Ca5In6 (space group Immm) by r²SCAN => imaginary part of the interband dielectric function at 0.5 eV 43, imaginary part of the interband dielectric function at 0.75 eV 29, imaginary part of the interband dielectric function at 1 eV 33, imaginary part of the interband dielectric function at 1.25 eV 26, imaginary part of the interband dielectric function at 1.5 eV 20, imaginary part of the interband dielectric function at 2 eV 11
PtAg (space group P6̄m2) by r²SCAN => imaginary part of the interband dielectric function at 0.5 eV 22, imaginary part of the interband dielectric function at 0.75 eV 21, imaginary part of the interband dielectric function at 1 eV 18, imaginary part of the interband dielectric function at 1.25 eV 19, imaginary part of the interband dielectric function at 1.5 eV 18, imaginary part of the interband dielectric function at 2 eV 13
TiPtZn (space group P-3m1) by r²SCAN => imaginary part of the interband dielectric function at 0.5 eV 64, imaginary part of the interband dielectric function at 0.75 eV 72, imaginary part of the interband dielectric function at 1 eV 49, imaginary part of the interband dielectric function at 1.25 eV 33, imaginary part of the interband dielectric function at 1.5 eV 32, imaginary part of the interband dielectric function at 2 eV 24
Sr₃LaAg₄ (space group P4/mmm) by r²SCAN => imaginary part of the interband dielectric function at 3 eV 6.8, imaginary part of the interband dielectric function at 5 eV 4.0
Ca2NiRhSn2 (space group Pmc21) by r²SCAN => imaginary part of the interband dielectric function at 3 eV 8.3, imaginary part of the interband dielectric function at 5 eV 6.1
CoNi (space group P4/nmm) by r²SCAN => imaginary part of the interband dielectric function at 3 eV 14, imaginary part of the interband dielectric function at 5 eV 4.0
Ca₃Au₄Al₄ (space group Immm) by r²SCAN => imaginary part of the interband dielectric function at 3 eV 11, imaginary part of the interband dielectric function at 5 eV 5.5
MgAgAuIn (space group F4̄3m) by r²SCAN => imaginary part of the interband dielectric function at 3 eV 7.9, imaginary part of the interband dielectric function at 5 eV 2.2
Mg3Rh3Sb (space group R-3m) by r²SCAN => imaginary part of the interband dielectric function at 3 eV 7.1, imaginary part of the interband dielectric function at 5 eV 7.2
LaZn2AsN (space group Cmcm) by r²SCAN => imaginary part of the interband dielectric function at 0.5 eV 11, imaginary part of the interband dielectric function at 0.75 eV 9.0, imaginary part of the interband dielectric function at 1 eV 12, imaginary part of the interband dielectric function at 1.25 eV 9.6, imaginary part of the interband dielectric function at 1.5 eV 6.5, imaginary part of the interband dielectric function at 2 eV 5.8
Cr₃Rh₃Ir₂ (space group Immm) by r²SCAN => imaginary part of the interband dielectric function at 0.5 eV 117, imaginary part of the interband dielectric function at 0.75 eV 95, imaginary part of the interband dielectric function at 1 eV 72, imaginary part of the interband dielectric function at 1.25 eV 56, imaginary part of the interband dielectric function at 1.5 eV 46, imaginary part of the interband dielectric function at 2 eV 34
MoNi6Zn (space group P4/mmm) by r²SCAN => imaginary part of the interband dielectric function at 3 eV 16, imaginary part of the interband dielectric function at 5 eV 7.2
AgGa₆Sn (space group P1̄) by r²SCAN => imaginary part of the interband dielectric function at 0.5 eV 169, imaginary part of the interband dielectric function at 0.75 eV 80, imaginary part of the interband dielectric function at 1 eV 46, imaginary part of the interband dielectric function at 1.25 eV 38, imaginary part of the interband dielectric function at 1.5 eV 33, imaginary part of the interband dielectric function at 2 eV 30
La₅YSe₆ (space group C2/m) by r2SCAN+rVV10 => imaginary part of the interband dielectric function at 0.5 eV 14, imaginary part of the interband dielectric function at 0.75 eV 5.3, imaginary part of the interband dielectric function at 1 eV 2.8, imaginary part of the interband dielectric function at 1.25 eV 2.2, imaginary part of the interband dielectric function at 1.5 eV 2.3, imaginary part of the interband dielectric function at 2 eV 2.4
La₂RuRh₃ (space group P6₃/mmc) by r²SCAN => imaginary part of the interband dielectric function at 3 eV 21, imaginary part of the interband dielectric function at 5 eV 9.1
CaMg₄Rh₂ (space group P4₂/mnm) by r²SCAN => imaginary part of the interband dielectric function at 3 eV 10, imaginary part of the interband dielectric function at 5 eV 2.6
PdAsSe₄ (space group P2/m) by r2SCAN+rVV10 => imaginary part of the interband dielectric function at 0.5 eV 7.2, imaginary part of the interband dielectric function at 0.75 eV 23, imaginary part of the interband dielectric function at 1 eV 16, imaginary part of the interband dielectric function at 1.25 eV 13, imaginary part of the interband dielectric function at 1.5 eV 13, imaginary part of the interband dielectric function at 2 eV 18
LaRu₄B₄ (space group P4₂/n) by r²SCAN => imaginary part of the interband dielectric function at 3 eV 22, imaginary part of the interband dielectric function at 5 eV 9.5
In₃SeS₃ (space group I4̄3m) by r²SCAN => imaginary part of the interband dielectric function at 0.5 eV 12, imaginary part of the interband dielectric function at 0.75 eV 4.8, imaginary part of the interband dielectric function at 1 eV 1.4, imaginary part of the interband dielectric function at 1.25 eV 0.71, imaginary part of the interband dielectric function at 1.5 eV 0.55, imaginary part of the interband dielectric function at 2 eV 0.61
La₄Bi₂SbN₂ (space group C2/m) by r2SCAN+rVV10 => imaginary part of the interband dielectric function at 3 eV 11, imaginary part of the interband dielectric function at 5 eV 8.1
Re₂SbO₆ (space group C2/c) by r²SCAN => imaginary part of the interband dielectric function at 3 eV 5.2, imaginary part of the interband dielectric function at 5 eV 5.0
ordered Ca₄As₂.₅P₀.₅ (space group I4̄) by r2SCAN+rVV10 => imaginary part of the interband dielectric function at 0.5 eV 47, imaginary part of the interband dielectric function at 0.75 eV 10, imaginary part of the interband dielectric function at 1 eV 5.8, imaginary part of the interband dielectric function at 1.25 eV 5.5, imaginary part of the interband dielectric function at 1.5 eV 1.7, imaginary part of the interband dielectric function at 2 eV 0.29
YbRh₂Si₂ (space group I4/mmm) by r²SCAN => imaginary part of the interband dielectric function at 3 eV 9.5, imaginary part of the interband dielectric function at 5 eV 6.4
YPdPtAl (space group P6̄m2) by r²SCAN => imaginary part of the interband dielectric function at 3 eV 10, imaginary part of the interband dielectric function at 5 eV 5.7